First-principles data

Formula	Symmetry	Functional	Unit-cell volume [Å³]	Number of formula units Z	Volume per atom [Å³]
LuNbO4	#115	DFT (PBEsol)	65.08	1	10.85